In<sub>3</sub>Ga<sub>2</sub>P<sub>2</sub>As<sub>3</sub> in #5 by r2SCAN meta-GGA -> unit-cell volume 500.9 Å³, number of formula units Z 2
SrMg<sub>2</sub>P<sub>2</sub>O<sub>8</sub> in #147 by mBEEF -> conventional cell volume 186.9 Å³, number of formula units Z 1, volume per atom 14.38 Å³
Sr<sub>6</sub>RhN in #12 by r2SCAN+rVV10 -> unit cell volume 596.8 Å³, number of atoms in the cell 16, volume per atom 37.30 Å³
Ba2VSbO6 in P4/mmm by DFT (PBEsol) -> cell volume V 133.9 Å³, number of formula units Z 1
TiPtGe in #189 by r2SCAN meta-GGA -> volume of the conventional unit cell (Z = 3) 141.0 Å³
SnSiAs2 in P3m1 by DFT-LDA -> cell volume V 99.12 Å³, number of atoms in the cell 4
SrIrGa3 in Cmcm by r2SCAN meta-GGA -> volume of the conventional unit cell 399.8 Å³, number of atoms in the cell 20
MgAu<sub>2</sub>SiSe<sub>4</sub> in #121 by PET-OMAD-S (machine-learned potential) -> unit-cell volume 388.8 Å³, number of atoms in the cell 16
BaLa<sub>2</sub>Cl<sub>8</sub> in #12 by r2SCAN meta-GGA -> unit-cell volume (Z = 2) 600.4 Å³
InAlPBi in Pmm2 by DFT (PBE) -> unit cell volume (Z = 1) 117.4 Å³, volume per atom 29.34 Å³
K₂NaAsCl₆ in Fm-3m by r2SCAN+D3(BJ) -> unit cell volume 1065 Å³, number of formula units Z 4, volume per atom 26.62 Å³
SrSnO2 in Pmmn by r2SCAN+rVV10 -> unit cell volume (Z = 2) 164.1 Å³
K<sub>2</sub>TeCl<sub>4</sub>Br<sub>2</sub> in #139 by HSE06 hybrid DFT -> unit-cell volume (Z = 2) 581.3 Å³
NaGeTaO<sub>5</sub> in #15 by r2SCAN+rVV10 -> cell volume V 404.8 Å³, number of formula units Z 4, volume per atom 12.65 Å³
CrVTeBr<sub>3</sub> in #12 by r2SCAN+U+rVV10 -> unit cell volume 632.2 Å³, number of formula units Z 4
SnSO in Imma by HSE06 hybrid DFT -> conventional cell volume (24 atoms) 444.3 Å³, volume per atom 18.51 Å³
CrRuCoGa in P-43m by DFT (PBE) -> conventional cell volume (Z = 4) 202.4 Å³
NiRu<sub>3</sub>Rh<sub>2</sub> in #189 by r2SCAN meta-GGA -> unit cell volume 78.84 Å³, number of formula units Z 1
Y<sub>2</sub>Ni<sub>3</sub>B<sub>6</sub> in #65 by r2SCAN meta-GGA -> volume of the unit cell 230.5 Å³, number of atoms in the cell 22, volume per atom 10.48 Å³
stannic oxide (SnO<sub>2</sub>) in #137 by DFT-LDA -> unit cell volume (6 atoms) 67.63 Å³, volume per atom 11.27 Å³
Y6InBiCO in F-43m by DFT (PBEsol) -> unit cell volume (Z = 4) 880.8 Å³, volume per atom 22.02 Å³
InGaN2 in P4/mmm by revPBE -> cell volume (4 atoms) 47.78 Å³, volume per atom 11.95 Å³
Cu<sub>2</sub>GeO<sub>2</sub> in #15 by DFT (PBE) -> unit-cell volume (20 atoms) 267.2 Å³, volume per atom 13.36 Å³
TaNbMoP<sub>3</sub> in #146 by PET-OMAD-S (machine-learned potential) -> volume of the unit cell (hexagonal axes, 18 atoms) 270.3 Å³, volume per atom 15.02 Å³
NbV3W in C2/m by r2SCAN meta-GGA -> unit cell volume 296.2 Å³, number of atoms in the cell 20
In<sub>2</sub>AlGaSe<sub>4</sub> in #1 by r2SCAN0 -> volume of the conventional unit cell 224.6 Å³, number of formula units Z 1, volume per atom 28.08 Å³
BiPTe2I2 in Pm by PET-OMat-S+D3(BJ) (machine-learned potential) -> conventional cell volume (Z = 1) 202.5 Å³, volume per atom 33.75 Å³
δ′-dititanium nitride by r2SCAN meta-GGA -> volume of the unit cell (Z = 4) 150.8 Å³, volume per atom 12.57 Å³
Ca<sub>2</sub>La<sub>12</sub>PtTe<sub>13</sub> in #148 by r2SCAN+rVV10 -> cell volume V (hexagonal axes, 84 atoms) 2791 Å³
C6H8FNSe2 in P41 by r2SCAN+D3(BJ) (remark: doubtful: the cell isn't fully relaxed) -> cell volume 744.6 Å³, number of atoms in the cell 72
CuAl2-type iron digermanide by B3LYP -> unit cell volume 187.7 Å³, number of atoms in the cell 12, volume per atom 15.64 Å³
C40 VSi2 in P6422 by DFT (PBEsol) -> volume of the conventional unit cell 112.1 Å³, number of formula units Z 3